Task: estimate the r2SCAN result for Y2RhIr3Si4 [P-4m2].
Answer: unscreened Drude plasma frequency ħω_p 4.03 eV, minimum unscreened ħω_p over polarizations 2.26 eV, lowest-energy plasmon 19.66 eV, plasmonic quality factor −ε1/ε2 at 633 nm 0.16, solar absorptance αs (opaque) 43 % and VLT (10 nm film) 30 %

Task: estimate the r2SCAN result for Ag14InBi [P4/mmm].
Answer: unscreened Drude plasma frequency ħω_p 6.20 eV, minimum unscreened ħω_p over polarizations 5.84 eV, plasmonic quality factor −ε1/ε2 at 633 nm 1.8, solar absorptance αs (opaque) 19 %, VLT (10 nm film) 36 % and spectral extent of optical hyperbolicity 0.00 eV

Q: What does r2SCAN give for La2Ni2GeP [P-6m2]?
A: The unscreened Drude plasma frequency ħω_p is 2.92 eV, the minimum unscreened ħω_p over polarizations is 0.96 eV, the lowest-energy plasmon is 14.08 eV, the solar absorptance αs (opaque) is 49 %, the VLT (10 nm film) is 36 % and the spectral extent of optical hyperbolicity is 0.00 eV.

Task: estimate the r2SCAN result for Sr2Cu4GaSi3 [P-4m2].
Answer: unscreened Drude plasma frequency ħω_p 5.67 eV, minimum unscreened ħω_p over polarizations 5.19 eV, lowest-energy plasmon 14.05 eV, plasmonic quality factor −ε1/ε2 at 633 nm 0.81, solar absorptance αs (opaque) 36 % and VLT (10 nm film) 41 %

Task: estimate the r2SCAN result for Ca3Pd8In [R3m].
Answer: unscreened Drude plasma frequency ħω_p 3.19 eV, minimum unscreened ħω_p over polarizations 2.84 eV, lowest-energy plasmon 8.94 eV, plasmonic quality factor −ε1/ε2 at 633 nm 0.51, solar absorptance αs (opaque) 36 % and VLT (10 nm film) 29 %

Q: What does r2SCAN give for BaRh2Al3 [Cmcm]?
A: The unscreened Drude plasma frequency ħω_p is 3.20 eV, the minimum unscreened ħω_p over polarizations is 2.99 eV, the lowest-energy plasmon is 12.11 eV, the plasmonic quality factor −ε1/ε2 at 633 nm is 0.38, the solar absorptance αs (opaque) is 43 % and the VLT (10 nm film) is 35 %.

Q: What does r2SCAN give for Ca3LaPd2 [Pmc21]?
A: The unscreened Drude plasma frequency ħω_p is 2.04 eV, the minimum unscreened ħω_p over polarizations is 1.93 eV, the lowest-energy plasmon is 9.54 eV, the plasmonic quality factor −ε1/ε2 at 633 nm is 0.84, the solar absorptance αs (opaque) is 41 % and the VLT (10 nm film) is 47 %.

Q: What does r2SCAN give for Zr2RhGa8 [P4/mmm]?
A: The unscreened Drude plasma frequency ħω_p is 5.32 eV, the minimum unscreened ħω_p over polarizations is 3.81 eV, the lowest-energy plasmon is 15.17 eV, the plasmonic quality factor −ε1/ε2 at 633 nm is 0.04, the solar absorptance αs (opaque) is 37 % and the VLT (10 nm film) is 21 %.

Q: What does r2SCAN give for La3Pd4Sb4 [Immm]?
A: The unscreened Drude plasma frequency ħω_p is 2.38 eV, the minimum unscreened ħω_p over polarizations is 1.46 eV, the lowest-energy plasmon is 12.85 eV, the solar absorptance αs (opaque) is 53 %, the VLT (10 nm film) is 34 % and the spectral extent of optical hyperbolicity is 0.00 eV.

Task: estimate the r2SCAN result for LaPd4Al6 [P-6m2].
Answer: unscreened Drude plasma frequency ħω_p 4.75 eV, minimum unscreened ħω_p over polarizations 3.93 eV, plasmonic quality factor −ε1/ε2 at 633 nm 0.45, solar absorptance αs (opaque) 35 %, VLT (10 nm film) 29 % and ⟨ε2^inter⟩ (800–2500 nm) 44

Task: estimate the r2SCAN result for Sr2Zn2Si3 [Cmcm].
Answer: unscreened Drude plasma frequency ħω_p 2.44 eV, minimum unscreened ħω_p over polarizations 1.38 eV, lowest-energy plasmon 13.43 eV, solar absorptance αs (opaque) 49 %, VLT (10 nm film) 21 % and spectral extent of optical hyperbolicity 0.26 eV

Q: What does r2SCAN give for LaRuZn2 [Pnma]?
A: The unscreened Drude plasma frequency ħω_p is 2.64 eV, the minimum unscreened ħω_p over polarizations is 1.58 eV, the lowest-energy plasmon is 13.07 eV, the solar absorptance αs (opaque) is 46 %, the VLT (10 nm film) is 21 % and the spectral extent of optical hyperbolicity is 0.00 eV.

Task: estimate the r2SCAN result for MgPtAgIn [F-43m].
Answer: unscreened Drude plasma frequency ħω_p 7.90 eV, lowest-energy plasmon 11.51 eV, plasmonic quality factor −ε1/ε2 at 633 nm 1.6, solar absorptance αs (opaque) 26 %, VLT (10 nm film) 51 % and ⟨ε2^inter⟩ (800–2500 nm) 19

Task: estimate the r2SCAN result for KLi6ZrO6 [R-3m].
Answer: unscreened Drude plasma frequency ħω_p 1.60 eV, minimum unscreened ħω_p over polarizations 1.46 eV, lowest-energy plasmon 1.69 eV, energy width of the transparent range above the plasmon 4.63 eV, solar absorptance αs (opaque) 76 % and VLT (10 nm film) 95 %

Task: estimate the r2SCAN result for Y3Ir2PdAl3 [P-62m].
Answer: unscreened Drude plasma frequency ħω_p 3.96 eV, minimum unscreened ħω_p over polarizations 2.83 eV, lowest-energy plasmon 15.30 eV, plasmonic quality factor −ε1/ε2 at 633 nm 0.17, solar absorptance αs (opaque) 40 % and VLT (10 nm film) 27 %

Task: estimate the r²SCAN+rVV10 result for AuSn3Se2 [I4/mmm].
Answer: unscreened Drude plasma frequency ħω_p 5.71 eV, minimum unscreened ħω_p over polarizations 5.56 eV, lowest-energy plasmon 15.52 eV, plasmonic quality factor −ε1/ε2 at 633 nm 0.26, solar absorptance αs (opaque) 36 % and VLT (10 nm film) 19 %

Task: estimate the r2SCAN result for Ti2NbMo3 [Cmmm].
Answer: unscreened Drude plasma frequency ħω_p 6.09 eV, minimum unscreened ħω_p over polarizations 5.62 eV, lowest-energy plasmon 11.01 eV, plasmonic quality factor −ε1/ε2 at 633 nm 0.14, solar absorptance αs (opaque) 31 % and VLT (10 nm film) 22 %

Q: What does r2SCAN give for V2WRu3 [P4/mmm]?
A: The unscreened Drude plasma frequency ħω_p is 4.72 eV, the minimum unscreened ħω_p over polarizations is 2.52 eV, the lowest-energy plasmon is 10.79 eV, the solar absorptance αs (opaque) is 35 %, the VLT (10 nm film) is 10 % and the spectral extent of optical hyperbolicity is 0.00 eV.

Q: What does r2SCAN give for La2AgZn3Ge4 [P-4m2]?
A: The unscreened Drude plasma frequency ħω_p is 4.42 eV, the minimum unscreened ħω_p over polarizations is 1.59 eV, the lowest-energy plasmon is 13.90 eV, the solar absorptance αs (opaque) is 40 %, the VLT (10 nm film) is 18 % and the spectral extent of optical hyperbolicity is 0.23 eV.

Task: estimate the r2SCAN result for Pd3Zn2Al [P-3m1].
Answer: unscreened Drude plasma frequency ħω_p 7.82 eV, minimum unscreened ħω_p over polarizations 7.65 eV, lowest-energy plasmon 15.51 eV, plasmonic quality factor −ε1/ε2 at 633 nm 1.9, solar absorptance αs (opaque) 25 % and VLT (10 nm film) 56 %

Q: What does r2SCAN give for Sr3MgPd8 [R3m]?
A: The unscreened Drude plasma frequency ħω_p is 3.28 eV, the minimum unscreened ħω_p over polarizations is 3.20 eV, the lowest-energy plasmon is 8.52 eV, the plasmonic quality factor −ε1/ε2 at 633 nm is 0.37, the solar absorptance αs (opaque) is 42 % and the VLT (10 nm film) is 31 %.

Task: estimate the r2SCAN result for Y2Rh5GaB2 [P4/mbm].
Answer: unscreened Drude plasma frequency ħω_p 2.97 eV, minimum unscreened ħω_p over polarizations 2.51 eV, lowest-energy plasmon 13.25 eV, solar absorptance αs (opaque) 48 %, VLT (10 nm film) 25 % and spectral extent of optical hyperbolicity 0.00 eV

Q: What does r2SCAN give for HfTiMnIr [F-43m]?
A: The unscreened Drude plasma frequency ħω_p is 2.64 eV, the lowest-energy plasmon is 14.74 eV, the solar absorptance αs (opaque) is 43 %, the VLT (10 nm film) is 12 % and the ⟨ε2^inter⟩ (800–2500 nm) is 22.

Q: What does r2SCAN give for Mg4RuIrGe2 [P-6m2]?
A: The unscreened Drude plasma frequency ħω_p is 5.08 eV, the minimum unscreened ħω_p over polarizations is 2.36 eV, the lowest-energy plasmon is 17.17 eV, the solar absorptance αs (opaque) is 47 % and the spectral extent of optical hyperbolicity is 0.00 eV.